First-principles data

cubic CoNi3Si8 (100) (Pm-3m, no. 221), terminated by half a layer of Ni over 4 Si by r²SCAN => direction-averaged surface stress (tensile positive) 0.5 N/m
cubic DyCu4Au (110) (F-43m, no. 216), terminated by half a layer of Cu over DyCu2Au by r²SCAN => direction-averaged surface stress (tensile positive) 1.3 N/m
cubic Hf3N4 (100), terminated by half a layer of Hf over 2 N by r²SCAN => direction-averaged surface stress (tensile positive) 3.2 N/m
tetragonal Nb4FeP (110) (P4/mcc, no. 124), terminated by half a layer of Nb over Nb by r²SCAN => direction-averaged surface stress (tensile positive) 0.6 N/m
TbIrSi (Pnma), (100) surface, ending in half a plane of Tb over Ir, Si, Si, Ir, 2 Tb and Ir by r²SCAN => direction-averaged surface stress (tensile positive) 2.4 N/m
rhombohedral Mn3C2 (0001) (R-3c, no. 167), terminated by C over 3 Mn by r²SCAN => direction-averaged surface stress (tensile positive) -0.7 N/m
monoclinic Sc6C2NS3 (131) (C2/m, no. 12), terminated by 3 Sc over C2NS3 by r²SCAN => direction-averaged surface stress (tensile positive) 2.4 N/m
cinnabar (HgS) (P3_221, no. 154), (10-12) face, terminated by S over Hg by r2SCAN+rVV10 => direction-averaged surface stress (tensile positive) 0.1 N/m